DFT results

formula  symmetry  case  theory  remark  result
C₅H₁₂CuIN₂S  P1̄, no. 2  holes  HSE06 + spin-orbit coupling  -  thermopower at 300 K for a doping level of 1e+18 cm⁻³ 669 μV K⁻¹; thermopower at 300 K for a doping level of 1e+19 cm⁻³ 471 μV K⁻¹; thermopower at 300 K for a doping level of 1e+20 cm⁻³ 278 μV K⁻¹; thermopower at 300 K for a doping level of 1e+21 cm⁻³ 116 μV K⁻¹
TaSbO₄  Pnna, no. 52  electrons  r²SCAN + spin-orbit coupling  -  thermopower at 300 K for a doping level of 1e+18 cm⁻³ -660 μV K⁻¹; thermopower at 300 K for a doping level of 1e+19 cm⁻³ -462 μV K⁻¹; thermopower at 300 K for a doping level of 1e+20 cm⁻³ -271 μV K⁻¹; thermopower at 300 K for a doping level of 1e+21 cm⁻³ -101 μV K⁻¹
SrZnOTe  P6₃mc, no. 186  holes  r²SCAN + spin-orbit coupling  -  thermopower at 300 K for a doping level of 1e+18 cm⁻³ 428 μV K⁻¹; thermopower at 300 K for a doping level of 1e+19 cm⁻³ 238 μV K⁻¹; thermopower at 300 K for a doping level of 1e+20 cm⁻³ 88 μV K⁻¹; thermopower at 300 K for a doping level of 1e+21 cm⁻³ 20 μV K⁻¹
CaAlF5  P21/c  holes  r²SCAN + spin-orbit coupling  The holes are so heavy that they may hop rather than move in bands, which the calculation assumes  thermopower at 300 K for a doping level of 1e+18 cm⁻³ 804 μV K⁻¹; thermopower at 300 K for a doping level of 1e+19 cm⁻³ 606 μV K⁻¹; thermopower at 300 K for a doping level of 1e+20 cm⁻³ 408 μV K⁻¹; thermopower at 300 K for a doping level of 1e+21 cm⁻³ 214 μV K⁻¹
magnesium zinc sulfide MgZn₂S₃  Cmc2₁, no. 36  electrons  HSE06 + spin-orbit coupling  -  thermopower at 300 K for a doping level of 1e+18 cm⁻³ -304 μV K⁻¹; thermopower at 300 K for a doping level of 1e+19 cm⁻³ -129 μV K⁻¹; thermopower at 300 K for a doping level of 1e+20 cm⁻³ -34 μV K⁻¹
strontium gallium niobium oxide Sr₂GaNbO₆  I4/m, no. 87  electrons  r²SCAN + spin-orbit coupling  -  thermopower at 300 K for a doping level of 1e+18 cm⁻³ -697 μV K⁻¹; thermopower at 300 K for a doping level of 1e+19 cm⁻³ -500 μV K⁻¹; thermopower at 300 K for a doping level of 1e+20 cm⁻³ -308 μV K⁻¹; thermopower at 300 K for a doping level of 1e+21 cm⁻³ -142 μV K⁻¹
InAlS3  Cmc21  holes  HSE06 + spin-orbit coupling  -  thermopower at 300 K for a doping level of 1e+18 cm⁻³ 660 μV K⁻¹; thermopower at 300 K for a doping level of 1e+19 cm⁻³ 462 μV K⁻¹; thermopower at 300 K for a doping level of 1e+20 cm⁻³ 268 μV K⁻¹; thermopower at 300 K for a doping level of 1e+21 cm⁻³ 94 μV K⁻¹
yttrium bismuth oxide YBiO₄  I4₁/a, no. 88  holes  HSE06 + spin-orbit coupling  -  thermopower at 300 K for a doping level of 1e+18 cm⁻³ 812 μV K⁻¹; thermopower at 300 K for a doping level of 1e+19 cm⁻³ 614 μV K⁻¹; thermopower at 300 K for a doping level of 1e+20 cm⁻³ 417 μV K⁻¹; thermopower at 300 K for a doping level of 1e+21 cm⁻³ 229 μV K⁻¹
B-tantalum pentoxide  -  holes  r²SCAN + spin-orbit coupling  -  thermopower at 300 K for a doping level of 1e+18 cm⁻³ 689 μV K⁻¹; thermopower at 300 K for a doping level of 1e+19 cm⁻³ 491 μV K⁻¹; thermopower at 300 K for a doping level of 1e+20 cm⁻³ 296 μV K⁻¹; thermopower at 300 K for a doping level of 1e+21 cm⁻³ 121 μV K⁻¹
BeCN2  I-4m2  electrons  HSE06 + spin-orbit coupling  -  thermopower at 300 K for a doping level of 1e+18 cm⁻³ -552 μV K⁻¹; thermopower at 300 K for a doping level of 1e+19 cm⁻³ -355 μV K⁻¹; thermopower at 300 K for a doping level of 1e+20 cm⁻³ -170 μV K⁻¹; thermopower at 300 K for a doping level of 1e+21 cm⁻³ -50 μV K⁻¹
type-II clathrate germanium  Fd3̄m, no. 227  electrons  r²SCAN + spin-orbit coupling  The undoped crystal's own electrons and holes change the coefficient by 10 μV/K or more up to 10¹⁸ per cm³ at 900 K, and the second set's often at heavier doping and lower temperature too. Those values hang on the gap, and on giving electrons and holes the same relaxation time. r2SCAN usually makes a gap too narrow. In the DFT code and without spin-orbit coupling, HSE06 gives these bands a gap of 1.43 eV  thermopower at 300 K for a doping level of 1e+18 cm⁻³ -399 μV K⁻¹; thermopower at 300 K for a doping level of 1e+19 cm⁻³ -209 μV K⁻¹; thermopower at 300 K for a doping level of 1e+20 cm⁻³ -67 μV K⁻¹
HgC₁₂N₆H₈Br₂  P1̄, no. 2  holes  HSE06 + spin-orbit coupling  -  thermopower at 300 K for a doping level of 1e+18 cm⁻³ 629 μV K⁻¹; thermopower at 300 K for a doping level of 1e+19 cm⁻³ 431 μV K⁻¹; thermopower at 300 K for a doping level of 1e+20 cm⁻³ 238 μV K⁻¹; thermopower at 300 K for a doping level of 1e+21 cm⁻³ 71 μV K⁻¹
AsS₂  C2, no. 5  holes  HSE06 + spin-orbit coupling  -  thermopower at 300 K for a doping level of 1e+18 cm⁻³ 546 μV K⁻¹; thermopower at 300 K for a doping level of 1e+19 cm⁻³ 350 μV K⁻¹; thermopower at 300 K for a doping level of 1e+20 cm⁻³ 170 μV K⁻¹; thermopower at 300 K for a doping level of 1e+21 cm⁻³ 55 μV K⁻¹
Na3VOS3  Cmc21  holes  r²SCAN + spin-orbit coupling  -  thermopower at 300 K for a doping level of 1e+18 cm⁻³ 642 μV K⁻¹; thermopower at 300 K for a doping level of 1e+19 cm⁻³ 444 μV K⁻¹; thermopower at 300 K for a doping level of 1e+20 cm⁻³ 250 μV K⁻¹; thermopower at 300 K for a doping level of 1e+21 cm⁻³ 83 μV K⁻¹
Cu2InAlSe2S2  C2  electrons  HSE06 + spin-orbit coupling  -  thermopower at 300 K for a doping level of 1e+18 cm⁻³ -273 μV K⁻¹; thermopower at 300 K for a doping level of 1e+19 cm⁻³ -107 μV K⁻¹; thermopower at 300 K for a doping level of 1e+20 cm⁻³ -29 μV K⁻¹
CaMgP2O7  P-1  holes  r²SCAN + spin-orbit coupling  The holes are so heavy that they may hop rather than move in bands, which the calculation assumes  thermopower at 300 K for a doping level of 1e+18 cm⁻³ 755 μV K⁻¹; thermopower at 300 K for a doping level of 1e+19 cm⁻³ 556 μV K⁻¹; thermopower at 300 K for a doping level of 1e+20 cm⁻³ 358 μV K⁻¹; thermopower at 300 K for a doping level of 1e+21 cm⁻³ 156 μV K⁻¹
CaAgAsO4  Cmcm  holes  HSE06 + spin-orbit coupling  -  thermopower at 300 K for a doping level of 1e+18 cm⁻³ 672 μV K⁻¹; thermopower at 300 K for a doping level of 1e+19 cm⁻³ 475 μV K⁻¹; thermopower at 300 K for a doping level of 1e+20 cm⁻³ 281 μV K⁻¹; thermopower at 300 K for a doping level of 1e+21 cm⁻³ 120 μV K⁻¹
trigonal holmium trihydride  -  holes  HSE06 hybrid DFT  -  thermopower at 300 K for a doping level of 1e+18 cm⁻³ 330 μV K⁻¹; thermopower at 300 K for a doping level of 1e+19 cm⁻³ 167 μV K⁻¹; thermopower at 300 K for a doping level of 1e+20 cm⁻³ 46 μV K⁻¹
aluminum telluride Al₂Te₅  C2/m, no. 12  electrons  r²SCAN + spin-orbit coupling  The undoped crystal's own electrons and holes change the coefficient by 10 μV/K or more up to 10¹⁸ per cm³ at 900 K, and the second set's often at heavier doping and lower temperature too. Those values hang on the gap, and on giving electrons and holes the same relaxation time. r2SCAN usually makes a gap too narrow. HSE06 gives these bands a gap of 1.38 eV  thermopower at 300 K for a doping level of 1e+18 cm⁻³ -440 μV K⁻¹; thermopower at 300 K for a doping level of 1e+19 cm⁻³ -247 μV K⁻¹; thermopower at 300 K for a doping level of 1e+20 cm⁻³ -94 μV K⁻¹; thermopower at 300 K for a doping level of 1e+21 cm⁻³ -44 μV K⁻¹
beta-hafnium molybdate  C2/c, no. 15  holes  r²SCAN + spin-orbit coupling  -  thermopower at 300 K for a doping level of 1e+18 cm⁻³ 726 μV K⁻¹; thermopower at 300 K for a doping level of 1e+19 cm⁻³ 528 μV K⁻¹; thermopower at 300 K for a doping level of 1e+20 cm⁻³ 332 μV K⁻¹; thermopower at 300 K for a doping level of 1e+21 cm⁻³ 152 μV K⁻¹
Cu₂ZnSiTeS₃  Cm, no. 8  electrons  HSE06 + spin-orbit coupling  -  thermopower at 300 K for a doping level of 1e+18 cm⁻³ -320 μV K⁻¹; thermopower at 300 K for a doping level of 1e+19 cm⁻³ -148 μV K⁻¹; thermopower at 300 K for a doping level of 1e+20 cm⁻³ -67 μV K⁻¹
Sr₃Si₂B₆O₁₆  P1̄, no. 2  electrons  r²SCAN + spin-orbit coupling  -  thermopower at 300 K for a doping level of 1e+18 cm⁻³ -412 μV K⁻¹; thermopower at 300 K for a doping level of 1e+19 cm⁻³ -221 μV K⁻¹; thermopower at 300 K for a doping level of 1e+20 cm⁻³ -73 μV K⁻¹; thermopower at 300 K for a doping level of 1e+21 cm⁻³ -36 μV K⁻¹
CaP3  P-1  holes  HSE06 + spin-orbit coupling  -  thermopower at 300 K for a doping level of 1e+18 cm⁻³ 424 μV K⁻¹; thermopower at 300 K for a doping level of 1e+19 cm⁻³ 234 μV K⁻¹; thermopower at 300 K for a doping level of 1e+20 cm⁻³ 89 μV K⁻¹; thermopower at 300 K for a doping level of 1e+21 cm⁻³ 29 μV K⁻¹
zinc tin arsenide  R3m, no. 160  holes  r²SCAN + spin-orbit coupling  The undoped crystal's own electrons and holes change the coefficient by 10 μV/K or more up to 10¹⁹ per cm³ at 300 K, up to 10²⁰ at 600 K and up to 10²⁰ at 900 K, and the second set's often at heavier doping and lower temperature too. Those values, of which some even have their sign reversed, hang on the gap, and on giving electrons and holes the same relaxation time. r2SCAN usually makes a gap too narrow. HSE06 gives these bands a gap of 0.04 eV  thermopower at 300 K for a doping level of 1e+18 cm⁻³ -60 μV K⁻¹; thermopower at 300 K for a doping level of 1e+19 cm⁻³ 94 μV K⁻¹; thermopower at 300 K for a doping level of 1e+20 cm⁻³ 97 μV K⁻¹; thermopower at 300 K for a doping level of 1e+21 cm⁻³ 28 μV K⁻¹
WAl5  P6322  electrons  r²SCAN + spin-orbit coupling  The undoped crystal's own electrons and holes change the coefficient by 10 μV/K or more up to 10²¹ per cm³ at 300 K, up to 10²¹ at 600 K and up to 10²¹ at 900 K, and the second set's often at heavier doping and lower temperature too. Those values hang on the overlap, and on giving electrons and holes the same relaxation time. HSE06 gives these bands no gap  thermopower at 300 K for a doping level of 1e+18 cm⁻³ -1 μV K⁻¹; thermopower at 300 K for a doping level of 1e+19 cm⁻³ -1 μV K⁻¹; thermopower at 300 K for a doping level of 1e+20 cm⁻³ -1 μV K⁻¹; thermopower at 300 K for a doping level of 1e+21 cm⁻³ -1 μV K⁻¹
silicon monoselenide  Cmc2₁, no. 36  holes  HSE06 + spin-orbit coupling  -  thermopower at 300 K for a doping level of 1e+18 cm⁻³ 514 μV K⁻¹; thermopower at 300 K for a doping level of 1e+19 cm⁻³ 317 μV K⁻¹; thermopower at 300 K for a doping level of 1e+20 cm⁻³ 133 μV K⁻¹; thermopower at 300 K for a doping level of 1e+21 cm⁻³ 28 μV K⁻¹